Simulation summary

* Pd3B (P6322, No. 182): r2SCAN (remark: metallic, and in good metals electrons carry most of the heat) electronic contribution to the thermal conductivity at 300 K (Wiedemann–Franz law) 66 W/m-K, B/G 3.76, vl 4.92 km/s, transverse sound velocity 2.18 km/s, average acoustic velocity 2.46 km/s, characteristic Debye temperature Θ 309 K, κL,min 0.92 W/m-K